At the r2SCAN+rVV10 with HSE06 band edges level, CuZn(110) on ZrSiO4(101) (zircon structure) shows an n-SBH of 2.73 eV.
According to r²SCAN, the NbLa2O5(211) surface (I4/m) (terminated by O (out of 4 O) over 3 O (out of 4 O) and Nb) has a calculated band gap energy at the crystal face of 0.62 eV.